First-principles data

With r²SCAN, we obtain for olivine MgLiPO₄ a conventional cell volume of 278.9 Å³ and a number of formula units Z of 4.
With PET-MAD-S 1.6+D3(BJ) (machine-learned potential), we obtain for Cs6Au2IBr3 [C2] a volume of the conventional unit cell (24 atoms) of 1157 Å³.
Calculations on Ca₅Sr₅Ba₂ [C2/m] with r²SCAN yield a cell volume V of 1255 Å³ and a number of formula units Z of 2.
With r²SCAN, we obtain for AlTi₁₀Sb₅ [I422] a cell volume V (Z = 2) of 580.8 Å³.
Calculations on TaCaO₃ [Imma] with HSE06 yield a unit-cell volume (20 atoms) of 246.1 Å³.
With PET-OMAD-S (machine-learned potential), we obtain for NiHfGe₂ [Pmn2₁] a cell volume V (8 atoms) of 125.2 Å³.
Calculations on PuYCsBr₆ [P-31c] with r²SCAN+U yield a unit cell volume of 792.2 Å³, a number of atoms in the cell of 18 and a volume per atom of 44.01 Å³.
Calculations on Fe6TlGe [P4/mmm] with HISS (remark: doubtful: it relaxed to a cell whose proportions differ from the given one's by over 8%) yield a volume of the unit cell of 116.6 Å³ and a number of formula units Z of 1.
With PBEsol, we obtain for YPo [Fm-3m] a conventional cell volume of 244.0 Å³ and a number of formula units Z of 4.
Calculations on AuTi₅ [C2/m] with PBEsol yield a cell volume V of 195.0 Å³ and a number of atoms in the cell of 12.
Calculations on CuV₂CS₂ [P3m1] with r²SCAN yield a unit cell volume of 76.24 Å³, a number of atoms in the cell of 6 and a volume per atom of 12.71 Å³.
With r²SCAN, we obtain for SnCu₃ [P6₃/mmc] a unit-cell volume (8 atoms) of 112.5 Å³ and a volume per atom of 14.07 Å³.
Calculations on Al2SbBi [P-4m2] with PET-OMAD-S (machine-learned potential) yield a unit cell volume (Z = 1) of 121.9 Å³.
Calculations on La₂BrCl₂ [R3m] with HSEsol yield a unit-cell volume (hexagonal axes, 15 atoms) of 425.9 Å³.
Calculations on TlO₄Br [Pnma] with r²SCAN yield a unit cell volume (Z = 4) of 424.1 Å³.
Calculations on AuAgTe4 [P2/c] with PET-OMAD-S+D3(BJ) (machine-learned potential) (remark: doubtful: it relaxed to a cell whose proportions differ from the given one's by over 8%) yield a unit cell volume (12 atoms) of 292.2 Å³.
With PET-OMat-S (machine-learned potential), we obtain for Ag₂LiRbSe₂ [C2/m] a volume of the unit cell of 403.2 Å³ and a number of atoms in the cell of 12.
Calculations on W₄Ta₂Er₄TlRbO₂₄ [P2₁] with PBE0 yield a unit cell volume of 1495 Å³ and a number of formula units Z of 2.
With r²SCAN, we obtain for MgCu4Zn [F-43m] a unit cell volume (24 atoms) of 320.6 Å³.
Calculations on WMoCu₄Se₈ [I-4m2] with LDA yield a cell volume (28 atoms) of 625.6 Å³.
Calculations on SnHf₂ [I4/mmm] with HSE06 yield a conventional cell volume (6 atoms) of 130.6 Å³.
Calculations on NaCdPS4 [I-4] with HSE06 yield a volume of the unit cell (Z = 2) of 377.8 Å³.
Calculations on Ga2Sc3N5 [I4/mmm] with OFR2 yield a cell volume of 213.5 Å³, a number of formula units Z of 2 and a volume per atom of 10.68 Å³.
Calculations on Mg₂Ba₂SiGe [Pmc2₁] with MACE-MPA-0 (machine-learned potential) yield a volume of the conventional unit cell of 343.2 Å³, a number of formula units Z of 2 and a volume per atom of 28.60 Å³.